| Crystal | Symmetry | Method | Result |
|---|---|---|---|
| ScIrCoSi | F-43m | r2SCAN+rVV10 | unit cell volume (16 atoms) 219.3 Å³ |
| BaCu2Se2 | I4/mmm | PBEsol | unit cell volume (Z = 2) 206.0 Å³ |
| In2Al4As5Sb | P3m1 | PBEsol | unit cell volume 307.6 Å³; number of formula units Z 1 |
| face-centered cubic elemental tantalum | - | PBE | unit cell volume 75.14 Å³; number of atoms in the cell 4 |
| Zr3Ni2Ga | P4/mmm | HISS | unit cell volume 102.3 Å³; number of formula units Z 1 |
| Sc5Re2O12 | C2/m | r2SCAN | unit cell volume (38 atoms) 430.9 Å³ |
| α-elemental iron | - | LDA | unit cell volume (2 atoms) 21.21 Å³ |
| Y3AlO | Pm-3m | PBEsol | unit cell volume 102.1 Å³; number of atoms in the cell 5 |
| La2Ni3ZnSb4 | P-4m2 | MACE-MPA-0 (machine-learned potential) | unit cell volume (10 atoms) 211.5 Å³ |
| PaON | F-43m | r2SCAN | unit cell volume 157.4 Å³; number of atoms in the cell 12 |
| B20 NiSi | P213 | PBEsol | unit cell volume 89.20 Å³; number of atoms in the cell 8; volume per atom 11.15 Å³ |
| Ag2InSb | P4/mmm | PET-OMat-S (machine-learned potential) | unit cell volume 88.77 Å³; number of atoms in the cell 4 |
| antiperovskite Sc3InN | Pm-3m | WC | unit cell volume 86.09 Å³; number of atoms in the cell 5 |
| HfZr3Cl8 | R3m | rVV10 | unit cell volume (hexagonal axes) 781.2 Å³; number of formula units Z 3 |
| SrMgAuSi2 | F222 | optPBE-vdW | unit cell volume (20 atoms) 419.9 Å³ |
| SiGe5 | P2_1/m | PBEsol | unit cell volume 269.1 Å³; number of formula units Z 2 |
| Mg31ZnO32 | Pm-3m | r2SCAN | unit cell volume (64 atoms) 595.2 Å³; volume per atom 9.300 Å³ |
| AgTlGeF6 | P312 | r2SCAN+SOC | unit cell volume 160.2 Å³; number of formula units Z 1; volume per atom 17.80 Å³ |
| Au4InAl | P2_1/m | r2SCAN | unit cell volume 220.3 Å³; number of formula units Z 2; volume per atom 18.36 Å³ |
| Cr7HgO12 | R-3 | PBE+U | unit cell volume (hexagonal axes) 622.2 Å³; number of formula units Z 3 |
| RbNaHgCl4 | P2_1 | r2SCAN+rVV10 | unit cell volume 396.8 Å³; number of atoms in the cell 14 |
| carbon ditelluride (CTe2) | Pnma | r2SCAN+D3(BJ) | unit cell volume 418.5 Å³; number of atoms in the cell 12; volume per atom 34.87 Å³ |
| MgLaNi2Sb2 | P-3m1 | HSE06 | unit cell volume 119.8 Å³; number of atoms in the cell 6 |
| ordered Hf0.5Ti0.5Si | Pmn2_1 | PBE | unit cell volume (8 atoms) 128.3 Å³ |